According to r2SCAN, Rh₂HfIn (space group I4/mmm, No. 139) has a bare Drude plasma energy of 4.74 eV, a smallest eigenvalue of the unscreened plasma frequency tensor of 2.20 eV, a ħω of the lowest plasmon of 13.88 eV, an absorptance averaged over the solar spectrum in the opaque limit of 45 %, a luminous transmittance of a 10 nm thick film of 26 % and a bandwidth of hyperbolic dispersion of 0.00 eV.

At the HSE06 level, a missing oxygen atom (v_O) in rock-salt MgO (remark: further charges may be stable) shows a 0–0 transition energy for hole capture starting from charge state 0 of 3.77 eV, a relaxation energy E_rel (hole capture, initial charge 0) of 1.23 eV, an average phonon energy ⟨ħω⟩ for hole trapping at a defect of charge 0 of 69 meV, a lower-bound Huang-Rhys factor for capture of a hole by the defect with charge 0 of 17.9, a classical barrier for nonradiative hole capture in charge state 0 of 1.31 eV and a peak photon energy emitted if hole capture by the 0 charge state is radiative of 2.54 eV.

According to r2SCAN, AlB2-type TaB₂ has a position of the strongest Raman peak of 808 cm⁻¹.

At the r2SCAN level, CrRh (space group Cmmm, No. 65) shows a small-sphere absorption in water over the 400–700 nm range of 9.9 μm²/μm³ and a small-sphere absorption in water over the 700–1350 nm range of 3.4 μm²/μm³.

According to LDA, Co₇Sn (space group Fm-3m, No. 225) has an average DOS within approximately ±0.2 eV of the Fermi level of 1.464 states/eV per atom, a spin polarisation near the Fermi level of -72.68 % and a largest on-site spin moment of 1.797 μ_B.

According to HSE06, C₃H₉SBr (space group P2₁/m, No. 11) has a computed band gap E_g of 5.48 eV.

According to r2SCAN+D3(BJ), BiSI (space group P21/m) (on the lattice of BiSBr) has a lowest optical phonon frequency at Γ (imaginary shown as negative) of 48.08 cm⁻¹.

According to r2SCAN shifted to the HSE06 gap, TlCr₃S₅ (space group C2/m, No. 12) has a n_∞ of 2.95, an ε_∞ of 8.68, a refractive index at 589 nm of 3.37, a static electronic birefringence of 0.135, a Δn at 589 nm of 0.237 and a direct-transition absorption onset at α = 1 × 10⁴ cm⁻¹ of 2.37 eV.